Simulation summary

Rb$_{2}$LuScCl$_{6}$ (space group P$\bar{3}$m1) by HSEsol -> unit-cell volume 276.6 Å³, number of formula units Z 1, volume per atom 27.66 Å³
ordered Mg$_{0.75}$Cd$_{0.25}$Te (space group I$\bar{4}$2m) by HSE06+D3 -> unit-cell volume 519.4 Å³, number of atoms in the cell 16, volume per atom 32.46 Å³
rock-salt rubidium iodide by vdW-DF-cx -> unit-cell volume (Z = 4) 395.5 Å³, volume per atom 49.44 Å³
CdPdF$_{4}$ (space group I4/mcm) by r2SCAN -> unit-cell volume 313.9 Å³, number of atoms in the cell 24
AgMgHgAlO4 (space group P2/m) by r2SCAN+rVV10 -> unit-cell volume (Z = 1) 93.92 Å³
barium calcium tantalate (space group P6$_{3}$/mmc) by MACE-MPA-0 (machine-learned potential) -> unit-cell volume 481.7 Å³, number of formula units Z 2
CsRbAu$_{2}$Te$_{2}$Se$_{4}$ (space group C2) by PBEsol -> unit-cell volume 620.9 Å³, number of atoms in the cell 20, volume per atom 31.05 Å³
Fe$_{4}$In (space group I4/m) by r2SCAN -> unit-cell volume (10 atoms) 135.8 Å³, volume per atom 13.58 Å³